We ran PBEsol on monoclinic NaLa$_{2}$TlTe$_{4}$ in P2/m and found that its cell volume V (Z = 1) is 280.7 Å³.
We ran r2SCAN+U on orthorhombic Ni$_{2}$PdO$_{4}$ in Cmmm and found that its cell volume V (14 atoms) is 149.2 Å³.
When orthorhombic Li$_{3}$Sc$_{3}$Pd$_{2}$PtSi$_{3}$ in Imm2 is calculated with PET-OMAD-S (machine-learned potential), the cell volume V (24 atoms) is 349.0 Å³.
We ran PBEsol on cubic Ca$_{3}$PH$_{3}$ in Pm-3m and found that its volume of the unit cell is 153.8 Å³ and its number of formula units Z is 1.